V5Sn (Cmmm) was studied in r²SCAN, where its N(E) within ~0.4 eV of EF equals 0.888 states/eV per atom. Cs3TlCe2Te6 (C2/m) was studied in r²SCAN+rVV10, where its calculated lowest direct bandgap equals 0.50 eV and its calculated Eg^SOC equals 0.44 eV. In2ThSnTe4 (P2/m) was studied in r²SCAN+rVV10, where its electron band mass equals 1.00 mₑ. ZnAg (R-3m) (on the lattice of AuAg) was studied in r²SCAN, where its ab-plane electron-phonon resistivity at room temperature equals 10.13 micro-ohm cm, its c-axis electron-phonon resistivity at room temperature equals 8.942 micro-ohm cm, its EPC constant λ equals 0.703 and its 300 K electron mean free path equals 9.691 nm. When unstrained ZnAg (phase not stated) is measured, the resistivity is 6.2 μΩ cm (298 K). Within r²SCAN, Cu5Zn4Ga (P4/mmm) is found to have a compression modulus of 132 GPa. Within r²SCAN+rVV10 with HSE06 band edges, a film of TaB2(0001) on hexagonal MoS2(0001) (remark: this method failed a lab check: a barrier's change between two metals on one substrate) is found to have an n-type Schottky barrier height of 0.76 eV and a p-type Schottky barrier height of 0.68 eV. Ca3AgO4 (Pm-3m) was studied in r²SCAN, where its 400–700 nm absorption cross section per volume of a sphere in water in the small-particle limit equals 4.4 μm²/μm³ and its 700–1350 nm absorption cross section per volume of a sphere in water in the small-particle limit equals 43 μm²/μm³. TaPd2Au (R-3m) was studied in GGA-PBEsol, where its C13 equals 132.5 GPa, its C33 equals 327.4 GPa, its C44 equals 55.20 GPa, its Poisson's ratio νH in the Hill approximation equals 0.367, its polycrystalline longitudinal elastic wave velocity vl equals 4.146 km/s and its aggregate shear-wave velocity VS equals 1.899 km/s.